compound	space group	case	theory	remark	result
La₃Zn₁₁	Immm, No. 71	-	r2SCAN	-	real part of the dielectric function at 633 nm -7.3; ε2 at 633 nm 28
BaPd₂F₁₁	I4/mcm, No. 140	-	r2SCAN	-	bulk modulus divided by modulus of rigidity 2.81; vl 3.86 km s⁻¹; transverse sound velocity 1.89 km s⁻¹; average speed of sound 2.13 km s⁻¹; characteristic Debye temperature Θ 249 K; κ_min 0.65 W m⁻¹ K⁻¹
ZrWMo₂Si₈	P4/mmm, No. 123	-	r2SCAN	-	phonon-induced electrical resistivity parallel to the basal plane at room temperature 18.36 μΩ cm; phonon resistivity ρph parallel to c at room temperature 59.73 μΩ cm; electron-phonon mass enhancement parameter λ 0.368; electronic mean free path ℓ at room temperature 13.98 nm
C13H11ClO3	P21	-	HSE06	-	calculated minimum direct energy gap 3.35 eV; calculated SOC-corrected band gap 3.15 eV
Y3Cu7Zn2	R-3m	-	r2SCAN	-	elastic stiffness constant C11 152 GPa; elastic stiffness constant C12 80.1 GPa; elastic stiffness constant C13 71.4 GPa; elastic stiffness constant C33 176 GPa; elastic stiffness constant C44 43.3 GPa; elastic stiffness constant C14 3.2 GPa
Cd2Sn2AsSb3	C2	neutral Cd-on-As antisite, 32-atom cell	r2SCAN	-	mean radial shift ⟨Δr⟩ of the defect's first neighbours (negative if inward) 0.179 Å; displacement d_max of the most displaced host atom 0.394 Å
Pt₃PdNi₂Si₆	Pmm2, No. 25	-	HISS	-	calculated E_gap 0.0 eV
Ta₂Be	I4/mcm, No. 140	-	r2SCAN	-	Fermi-level density of states 0.58 per eV per atom
C10H12N2	P21/c	-	r²SCAN+rVV10	-	Vzz(N) -4.84 ×10²¹ V/m²; EFG asymmetry parameter η at the N site 0.21; N quadrupolar coupling constant CQ (absolute value) 2.39 MHz; maximum nitrogen nuclear quadrupole resonance (NQR) frequency 1.92 MHz
Zr2CuZn3	P63/mmc	-	r2SCAN	-	ρλ product along the least favorable axis 25.1 ×10⁻¹⁶ Ω m²; spin polarization of the current -16 %
P63/mmc InSe(0001) on Fm-3m YN(100)	-	-	r²SCAN+rVV10	-	ideal work of separation 0.49 J/m²; minimum distance across the interface d_min 3.14 Å; potential step due to the interface dipole 0.70 eV
Cs₂KTiBr₆	Immm, No. 71	-	r²SCAN+U+rVV10	-	saturation magnetization 0.033 T
TlCu₂SnF₈	P1̄, No. 2	-	r²SCAN+U	-	density of states at the Fermi energy including spin-orbit interaction 0.37 per eV per atom
amorphous Y79Al21 oxynitride with 7% N	-	-	r²SCAN+rVV10	a learned potential made the glass	mean Born effective charge (BEC) on aluminum atoms 2.59 e; mean Born effective charge (BEC) on nitrogen atoms -2.76 e; mean Born effective charge (BEC) on oxygen atoms -2.35 e; mean Born effective charge (BEC) on yttrium atoms 3.65 e
Pd3Si	Pm-3m	-	r2SCAN	without LO-TO splitting	highest phonon wavenumber at q = 0 (without LO–TO splitting) 242 cm-1
Ag4Se	I4/m	-	r2SCAN	-	Fermi-level density of states 0.13 per eV per atom